{"compound": "Mg4SnSe6", "space_group": "Cc", "system": "self-trapped electron", "method": "r2SCAN+rVV10", "remark": "no self-trapped carrier was found", "E_trap [eV]": 0.00}